Computed values

Calculations on trigonal S (sulphur) (space group P3$_1$21) with PET-MAD-S 1.6+D3(BJ) (machine-learned potential) yield a cell volume V of 74.74 Å³ and a number of atoms in the cell of 3.

With spline MEAM (force field), we obtain for Mo (space group Im-3m) a cell volume V (2 atoms) of 31.78 Å³.

Calculations on tetragonal FeTiLa$_2$O$_6$ (space group P4/mmm) with PBE yield a cell volume V of 121.9 Å³, a number of formula units Z of 1 and a volume per atom of 12.19 Å³.

Calculations on RbKCa2P2 (space group P4mm) with PET-OMat-S (machine-learned potential) yield a cell volume V of 195.7 Å³ and a number of formula units Z of 1.

With LDA, we obtain for alpha-chromium metal a cell volume V (2 atoms) of 21.68 Å³.

Calculations on monoclinic Bi$_2$CaO$_4$ (space group C2/m) with vdW-DF-C09 yield a cell volume V (14 atoms) of 240.6 Å³.

Calculations on monoclinic AuRbBr$_3$Cl (space group C2) with r2SCAN+rVV10 yield a cell volume V (Z = 4) of 748.1 Å³ and a volume per atom of 31.17 Å³.

Calculations on YGa2 (space group P6/mmm) with BLYP yield a cell volume V (3 atoms) of 66.75 Å³ and a volume per atom of 22.25 Å³.

With r2SCAN, we obtain for Mn4O(CN2)3 (space group C2) a cell volume V (Z = 2) of 315.3 Å³ and a volume per atom of 11.26 Å³.

With vdW-DF-C09, we obtain for orthorhombic InZn$_8$Y$_2$Sc (space group Pmm2) a cell volume V (Z = 1) of 212.8 Å³.

With r2SCAN, we obtain for orthorhombic MnErGe (space group Pnma) a cell volume V (Z = 4) of 231.5 Å³.

With PET-OMat-S (machine-learned potential), we obtain for orthorhombic Sn$_2$NiAg$_5$ (space group Pmm2) a cell volume V (Z = 1) of 146.5 Å³ and a volume per atom of 18.31 Å³.